HSE03 predicts that Al3P2As [C2/m] (C2/m order) has a N(E) within ~0.4 eV of EF of 0.269 states/eV per atom.

r²SCAN gives tetragonal Ni₁₂Zn₃Al [P4/mmm, No. 123] a d(log moment)/d(log volume) of 0.86 and a bulk modulus −V(∂P/∂V) of 195 GPa.

r2SCAN+rVV10 predicts that tetragonal Ni₂WSe₄ [I4̄2m, No. 121] (at 300 K) has a κph of 3.7 W/(m·K), an isotopically pure lattice thermal conductivity of 3.7 W/(m·K), a κ_lat (grain size 100 nm) of 2.6 W/(m·K), a lattice thermal diffusivity (D_lat) of 2.1 mm²/s, a constant-volume heat capacity of 1.72 MJ/(m³ K) and an anharmonic phonon linewidth as a percentage of phonon frequency (weighted by heat capacity) of 1.3.

r²SCAN predicts that hexagonal Ca₃NiGa₃Si₂ [P6̄2m, No. 189] has an occupation n_3d per Ni atom of 8.9, an EF-referenced center of mass of the occupied Ni 3d partial DOS of -1.49 eV, an occupation n_4s per Ga atom of 1.2, an EF-referenced center of mass of the occupied Ga 4s partial DOS of -6.29 eV, an occupation n_4p per Ga atom of 2.5 and an EF-referenced center of mass of the occupied Ga 4p partial DOS of -2.90 eV.

r²SCAN gives tetragonal La₃AuGa₂ [P4/mmm, No. 123] an interband part of Im ε(ω) at a photon energy of 0.5 eV of 40, an interband part of Im ε(ω) at a photon energy of 0.75 eV of 33, an interband part of Im ε(ω) at a photon energy of 1 eV of 42, an interband part of Im ε(ω) at a photon energy of 1.25 eV of 40, an interband part of Im ε(ω) at a photon energy of 1.5 eV of 37 and an interband part of Im ε(ω) at a photon energy of 2 eV of 20.

PET-OMat-S (machine-learned potential) gives orthorhombic Ca₂V₂S₃O₃ [Fmm2, No. 42] (remark: not the ground state; doubtful: it relaxed to a cell whose proportions differ from the given one's by over 8%) a min. optical phonon freq. at Γ (imag. as negative) of -87.05 cm-1.

r²SCAN gives the (0001) surface of Pt2Bi3Te [P-3m1] (slab: large) a meta-GGA (r2SCAN) adsorption energy for *S of 0.27 eV.

HSE gives Ru on Hf's site in amorphous HfO2 (mean over sites) (remark: this method failed its lab check; a learned potential made the glass) an Anderson effective correlation energy U for the 0 charge state of 0.98 eV and an Anderson effective correlation energy U for the -1 charge state of 0.66 eV.

r2SCAN+D3(BJ)-ATM gives cubic BaY₂O₄ (barium yttrium oxide) [Fd3̄m, No. 227] an electron band mass of 0.47 m0.

r2SCAN+rVV10 gives Fd3̄m LiGa(100) with a P4/mcc TaTe₄(100) overlayer an ideal work of separation (W_sep) of 1.10 J/m^2, a minimum interfacial distance of 2.62 Å and a contact potential difference Φ(film) − Φ(substrate) of 0.97 eV.

r2SCAN+rVV10 predicts that Nb2PdSe2S4 [C2/m] has a Pd 4d partial density of states at the Fermi level per eV per Pd atom of 0.067, a Nb 4d partial density of states at the Fermi level per eV per Nb atom of 0.42, a Se 4p partial density of states at the Fermi level per eV per Se atom of 0.085 and a S 3p partial density of states at the Fermi level per eV per S atom of 0.058.

r²SCAN predicts that monoclinic CoCr₂Te₄ [C2/m, No. 12] has a volume per atom of 23 Å³/atom.

r2SCAN+rVV10 with HSE06 band edges predicts that the Fm3̄m LaSb(100)/R3̄ CaSnO₃(0001) interface (remark: this method failed a lab check: a barrier's change between two metals on one substrate) has an n-type Schottky barrier of 0.663 eV and a p-type Schottky barrier of 4.14 eV.

HSE gives MgPdZn2 [P4/mmm] a min. optical phonon freq. at Γ (imag. as negative) of 108.9 cm-1.

r2SCAN+rVV10 predicts that I41/amd YSi2(101) on I-42m Cu2ZnGeS4(110) (remark: this method failed a lab check: work of separation) has an ideal work of separation (W_sep) of 1.83 J/m^2.

r²SCAN gives Sr4Al3Ge [Pmm2] a C11 of 70.4 GPa, a C12 of 16.4 GPa, a C13 of 19.1 GPa, a C22 of 47.1 GPa, a C23 of 27.7 GPa and a C33 of 49.6 GPa.